The (10-14) face of FeRu2B (P6_3/mmc) was studied in r2SCAN meta-GGA, where its work function φ equals 4.8 eV.
The (101) face of ErZn12 (I4/mmm) (top layer Zn, then ErZn4) was studied in r2SCAN meta-GGA, where its work function φ equals 4.1 eV.
The (001) face of NdCoGe3 (I4mm) (top layer 2 Ge, then Co) was studied in r2SCAN meta-GGA, where its work function φ equals 4.2 eV.
A sheet of Zr3TaTe8 (R-3m) (2 layers) was studied in optPBE-vdW, where its work function φ equals 4.9 eV.
The (0001) face of BaSr2Au2 (R-3) was studied in r2SCAN meta-GGA, where its work function φ equals 2.5 eV.
Within r2SCAN+rVV10, the (101) face of YZrSb (I4/mmm) (top layer Y, then Zr) is found to have a work function φ of 3.4 eV.
The (110) face of Ti2Mo2Rh (I4/mmm) (4.4 Å slab) was studied in DFT (PBEsol), where its work function φ equals 4.4 eV.
The (100) face of PdZnAs (F-43m) was studied in r2SCAN meta-GGA, where its work function φ equals 4.7 eV.
Within r2SCAN+SOC, the (001) face of Ba6Mg2In (Fmmm) (9.1 Å slab) is found to have a work function φ of 2.6 eV.
Within r2SCAN meta-GGA, the (10-10) face of Zr6CuTe2 (P-62m) (top layer Zr, then Te) is found to have a work function φ of 3.6 eV.
Within r2SCAN meta-GGA, the (001) face of Hf2Zn3 (I4/mmm) is found to have a work function φ of 3.8 eV.
The (111) face of michenerite (BiPdTe) (top layer half a layer of Bi, then Te) was studied in r2SCAN+rVV10, where its work function φ equals 4.4 eV.
The (101) face of LaRhGe3 (I4mm) (top layer La, then Ge) was studied in r2SCAN meta-GGA, where its work function φ equals 2.2 eV.
The (100) surface of Pd2AuAg2In2 (C2/m) (9.1 Å film) was studied in DFT (PBEsol) (remark: doubtful: the cells may differ in a second way, such as a distortion that only some of them made, so their differences needn't come from the stated change), where its work function φ equals 4.3 eV.
The (110) face of RuAl6 (Cmcm) (top layer Al, then 2 Al) was studied in r2SCAN meta-GGA, where its work function φ equals 4.3 eV.
Within r2SCAN meta-GGA, the (101) face of Ni2Be (I4/mmm) is found to have a work function φ of 4.6 eV.
The (001) surface of Ag2ClF2 (Fddd) (7.1 Å film) was studied in MS-PBEl, where its work function φ equals 6.2 eV.
The (111) face of HfRh3B (Pm-3m) (top layer HfRh3, then B) was studied in r2SCAN meta-GGA, where its work function φ equals 5.1 eV.
Within r2SCAN meta-GGA, the (10-11) face of ScFeCo2 (R-3m) is found to have a work function φ of 3.3 eV.
The (100) surface of Be4B (P4/nmm) (6.7 Å film) was studied in r2SCAN+D3(BJ), where its work function φ equals 4.7 eV.
The (102) face of LaCuBi2 (P4/nmm) was studied in r2SCAN+rVV10, where its work function φ equals 3.8 eV.
The (010) face of NbPdSi (Pnma) (5.6 Å slab) was studied in DFT (PBEsol), where its work function φ equals 4.6 eV.
The (103) face of MnCoAl2 (P4/mmm) was studied in r2SCAN meta-GGA, where its work function φ equals 4.4 eV.
The (100) face of GaIr2O6 (P4_2/mnm) was studied in r2SCAN meta-GGA, where its work function φ equals 6.6 eV.